compound  space group  functional  site-projected moment m(Pu), neglecting 4f moments [Bohr magnetons]
Rb₃Er₃PuS₈  R3̄m, no. 166  r²SCAN+rVV10  4.00